amorphous Ti71Hf15Zr14 oxide was studied in r²SCAN with HSE06's shift (remark: a learned potential made the glass), where its calculated Tauc gap equals 4.178 eV and its refractive index at 633 nm equals 2.345.
N-ended MoN(11−20) covered by RuAl(110) was studied in r²SCAN+rVV10 (remark: this method failed its lab check), where its work of separation W_sep equals 2.67 J m-2, its adhesion work (no more than twice the surface energy of the metal) equals 2.67 J m-2 and its contact angle equals 91 °.